Within r2SCAN+SOC, Mg2LaPd2 (I4/mmm, tetragonal) is found to have a volume of the conventional unit cell (Z = 2) of 214.8 Å³.
Within r²SCAN, Ta4FeGa (P4/mcc, tetragonal) is found to have a volume of the conventional unit cell of 196.2 Å³ and a number of atoms in the cell of 12.
PbLa2S3F2 (P4/nmm, tetragonal) was studied in r²SCAN, where its volume of the conventional unit cell (Z = 2) equals 336.8 Å³.
SiO2 (I4_1/amd, tetragonal) was studied in DFT-LDA, where its volume of the conventional unit cell (Z = 4) equals 101.2 Å³.
Within r²SCAN, La2Ge2Si (Cmcm) is found to have a volume of the conventional unit cell of 489.4 Å³, a number of atoms in the cell of 20 and a volume per atom of 24.47 Å³.
Within WC, zinc-blende ZnSe (F-43m, cubic) is found to have a volume of the conventional unit cell (8 atoms) of 178.3 Å³ and a volume per atom of 22.28 Å³.
In2AlAs3 (P-3m1, trigonal) was studied in PET-OMAD-S (machine-learned potential), where its volume of the conventional unit cell (6 atoms) equals 126.3 Å³ and its volume per atom equals 21.05 Å³.
Within r²SCAN, SrCu2SiP (I4mm, tetragonal) is found to have a volume of the conventional unit cell (10 atoms) of 168.6 Å³.
antifluorite K2S was studied in DFT-LDA, where its volume of the conventional unit cell equals 368.2 Å³ and its number of formula units Z equals 4.
TaWCo6 (P-6m2) was studied in GGA-PBE, where its volume of the conventional unit cell (Z = 1) equals 93.68 Å³.
Sc3InN4 (I4/mmm) was studied in r²SCAN, where its volume of the conventional unit cell (16 atoms) equals 187.3 Å³ and its volume per atom equals 11.71 Å³.
Within HSE, IrNiCu4 (P4/mmm) is found to have a volume of the conventional unit cell of 72.59 Å³, a number of atoms in the cell of 6 and a volume per atom of 12.10 Å³.
Within GGA-PBEsol, VFeCoGa (P4/nmm, tetragonal) is found to have a volume of the conventional unit cell of 90.84 Å³ and a number of atoms in the cell of 8.
Within r²SCAN, TiNbC2 (Pmm2, orthorhombic) is found to have a volume of the conventional unit cell of 44.94 Å³ and a number of atoms in the cell of 4.
Within DFT-LDA, WIr2 (Cmcm, orthorhombic) is found to have a volume of the conventional unit cell (12 atoms) of 170.8 Å³.
Li8SF6 (R-3, rhombohedral) was studied in HSE, where its volume of the conventional unit cell (hexagonal axes) equals 478.0 Å³, its number of atoms in the cell equals 45 and its volume per atom equals 10.62 Å³.
SrNiO3 (Pm-3m, cubic) was studied in HSE (remark: doubtful), where its volume of the conventional unit cell (Z = 1) equals 55.32 Å³.
Within r²SCAN, Ag5Sn (Cmmm) is found to have a volume of the conventional unit cell of 219.7 Å³, a number of formula units Z of 2 and a volume per atom of 18.31 Å³.
Hf2MoC2N (Imm2, orthorhombic) was studied in r2SCAN+SOC, where its volume of the conventional unit cell (12 atoms) equals 138.5 Å³ and its volume per atom equals 11.54 Å³.
Within r²SCAN, RhCu5 (C2/m, monoclinic) is found to have a volume of the conventional unit cell of 143.1 Å³ and a number of atoms in the cell of 12.
BaAuSi3 (I4mm) was studied in mBEEF, where its volume of the conventional unit cell (10 atoms) equals 201.7 Å³.
La5RuSe4 (I4/m, tetragonal) was studied in PET-OMat-S (machine-learned potential), where its volume of the conventional unit cell (Z = 2) equals 570.9 Å³.
Within DFT-LDA, CaZn5O6 (P31m, trigonal) is found to have a volume of the conventional unit cell of 145.7 Å³ and a number of atoms in the cell of 12.
Pb3CoSn12Te16 (R3m, rhombohedral) was studied in r2SCAN+rVV10, where its volume of the conventional unit cell (hexagonal axes, 96 atoms) equals 3029 Å³ and its volume per atom equals 31.55 Å³.